Computed values

At the HSE06 hybrid DFT level, HfTiAu<sub>2</sub> in C2/m shows a unit cell volume of 292.3 Å³ and a number of formula units Z of 4. According to r2SCAN meta-GGA, Mg<sub>2</sub>SnS<sub>4</sub> in Cmmm has a conventional cell volume (14 atoms) of 287.0 Å³. According to r2SCAN meta-GGA, PbNiO<sub>3</sub> in Pm-3m has a volume of the conventional unit cell (Z = 1) of 54.17 Å³. According to PBEsol+D4, H<sub>3</sub>SBr in R3m has a conventional cell volume (hexagonal axes, Z = 3) of 213.8 Å³. According to MACE-MPA-0 (machine-learned potential), Mg<sub>2</sub>HgZnS<sub>4</sub> in Cm has a unit cell volume (16 atoms) of 373.2 Å³. According to r2SCAN meta-GGA, Ba<sub>2</sub>Ca<sub>2</sub>Mg<sub>15</sub> in R-3m has a cell volume (hexagonal axes) of 1619 Å³ and a number of atoms in the cell of 57. According to TPSS, Al2In2Sb3N in Cmm2 has a unit cell volume of 416.7 Å³ and a number of formula units Z of 2. At the r2SCAN meta-GGA level, LaOs<sub>2</sub>Al<sub>2</sub>B in P4/mmm shows a cell volume V (Z = 1) of 101.2 Å³ and a volume per atom of 16.87 Å³. At the PET-OMat-S (machine-learned potential) level, Fe<sub>6</sub>Co<sub>4</sub>NiPd in C2/m shows a unit cell volume of 286.6 Å³, a number of atoms in the cell of 24 and a volume per atom of 11.94 Å³. According to r2SCAN meta-GGA, delta-MoN in P6<sub>3</sub>mc has a conventional cell volume (Z = 8) of 160.8 Å³. According to r2SCAN meta-GGA, beta1-Ni<sub>3</sub>Si has a unit cell volume (4 atoms) of 41.64 Å³ and a volume per atom of 10.41 Å³. At the DFT-LDA level, Ti<sub>2</sub>S in P6<sub>3</sub>/mmc shows a unit cell volume of 90.77 Å³ and a number of atoms in the cell of 6.